DFT results

AgCu (P4/mmm, tetragonal); DFT-PBEsol; cell volume (2 atoms): 28.05 Å³
K₂Na₂OSe (P4mm, tetragonal); DFT (r2SCAN); unit-cell volume (Z = 1): 134.3 Å³
Y₂CoN₃ (Immm, orthorhombic); DFT (r2SCAN); cell volume V: 149.9 Å³; number of atoms in the cell: 12; volume per atom: 12.49 Å³
Nd2PbO (I-42d); hybrid DFT (HSE06); unit-cell volume: 424.2 Å³; number of atoms in the cell: 16
dehydroxylated pyrophyllite (Al₂Si₄O₁₁); MACE-MPA-0+D3(BJ) (machine-learned potential); volume of the unit cell: 223.7 Å³; number of atoms in the cell: 17; volume per atom: 13.16 Å³
RhCu (P4mm); r²SCAN+SOC; unit-cell volume (Z = 3): 76.39 Å³
SrCaSnO₄ (Cmcm, orthorhombic); hybrid DFT (HSE06); volume of the unit cell (28 atoms): 400.3 Å³; volume per atom: 14.30 Å³
Sc₄Fe (I4/m, tetragonal); DFT (r2SCAN); unit cell volume: 210.3 Å³; number of formula units Z: 2